Calculated properties

Pd6Ag5S (palladium silver sulfide) (space group Immm, #71)
functional: DFT-r2SCAN
reflectivity at 450 nm: 50 %
reflectivity at 550 nm: 54 %
reflectivity at 633 nm: 59 %
reflectivity at 650 nm: 60 %

Ga2BaGe2O8 (space group P21/c, #14)
functional: DFT-HSE06
theoretical minimum direct energy gap: 5.32 eV
theoretical E_g (with SOC): 5.32 eV